Computed values

We ran r²SCAN on a Sb interstitial in spinel Co3S4 and found that its change in total magnetic moment of the cell on adding one Sb atom is 1.06 Bohr magnetons.